Computed values

## TmMoO4F (C2/m, monoclinic), Cl replacing O (Cl_O), Wyckoff 4i, x = 0.26, y = 0, z = 0.45, growth conditions giving the defect its lowest formation energy
r²SCAN with HSE06 band edges results
remark: further charges may be stable
midgap formation energy: 1.07 eV

## Ag2Cd3P10 (R3m), P vacancy, site 9b at 0.18 0.82 0.24, in the growth that favours it most
r²SCAN with HSE06 band edges results
midgap formation energy: 1.57 eV

## Ba3Si4P6 (P21/m, monoclinic), interstitial H atom (H_i), at the chemical potential limit most favorable to the defect
r²SCAN with HSE06 band edges results
midgap formation energy: 0.85 eV

## BaZnPF (P4/nmm, tetragonal), P vacancy (V_P), at the chemical potential limit most favorable to the defect
r²SCAN with HSE06 band edges results
remark: further charges may be stable
midgap formation energy: 0.74 eV